First-principles data

- Sr2Ag2NiO2Se2 (No. 139): r²SCAN+rVV10 net moment 0.00 μB per formula unit
- iron rhodium boride FeRh6B3 (No. 8): r2SCAN net moment 4.89 μB per formula unit
- lanthanum bismuth magnesium oxide LaBiMg6O9 (No. 11): r2SCAN net moment 0.00 μB per formula unit
- intermetallic MoMnGa8 (No. 221): r2SCAN net moment 0.67 μB per formula unit
- cobalt gallium germanide Co3Ga2Ge (No. 51): r2SCAN (remark: the magnetic order is undecided) net moment 1.6 μB per formula unit
- lanthanum iron germanide LaFe2Ge (No. 194): r²SCAN+SOC (remark: another spin order may be lower) net moment 4.38 μB per formula unit
- DyRuSi3 (I4mm): HSE06 (remark: another spin order may be lower) net moment 5.03 μB per formula unit
- FeGa (Pm-3m): rSCAN net moment 2.23 μB per formula unit
- intermetallic La2TiCo16 (No. 160): r2SCAN net moment 24.96 μB per formula unit
- iron molybdenum germanide FeMo5Ge2 (No. 115): r2SCAN (remark: another spin order may be lower) net moment 2.54 μB per formula unit
- cobalt iridium silicide CoIrSi (No. 62): r2SCAN net moment 0.00 μB per formula unit
- VBO4 (No. 13): r2SCAN net moment 0.00 μB per formula unit
- full-Heusler VNi2Sn: PBE (remark: not the ground state) net moment 0.75 μB per formula unit
- Bi2Mo2O9 (Pbcn): r²SCANh net moment 0.00 μB per formula unit
- C6H14Cl5MoN2O2 (No. 2): r²SCAN+rVV10 net moment 0.00 μB per formula unit
- Li2MgSiO4 (No. 74): r²SCAN+U net moment 0.00 μB per formula unit
- BaSb2O6 (No. 162): r2SCAN net moment 0.00 μB per formula unit
- LaGeSi (No. 109): PBEsol net moment 0.00 μB per formula unit
- CuGaSiTe2Se2 (C2): r²SCAN+rVV10 net moment 0.00 μB per formula unit
- lithium beryllium oxide LiBe2O2 (No. 166): r²SCAN+rVV10 net moment 0.00 μB per formula unit
- intermetallic FeNiAl2 (No. 123): r2SCAN net moment 0.00 μB per formula unit
- silver tantalum selenide Ag3TaSe4 (No. 121): PBE net moment 0.00 μB per formula unit
- beryllium bismuth phosphide Be3Bi2P4 (No. 164): r²SCAN+rVV10 net moment 0.00 μB per formula unit
- intermetallic Ti2V (No. 11): r2SCAN net moment 0.00 μB per formula unit
- AgCuHgSiS4 (Pc): r2SCAN net moment 0.00 μB per formula unit
- nickel tin iodide NiSnI6 (No. 146): LDA (VWN) (remark: another spin order may be lower) net moment 2.0 μB per formula unit
- corundum-type Mn2O3: PBE net moment 0.00 μB per formula unit
- intermetallic FePt6Ni (No. 123): r2SCAN net moment 0.00 μB per formula unit
- In4Se3S2 (No. 11): r²SCAN+rVV10 net moment 0.00 μB per formula unit
- NiSbO4 (I41md): r2SCAN net moment 1.00 μB per formula unit
- intermetallic CePtSn (No. 62): r2SCAN net moment 0.00 μB per formula unit
- BaZrN2 (P4/nmm): r²SCAN+rVV10 net moment 0.00 μB per formula unit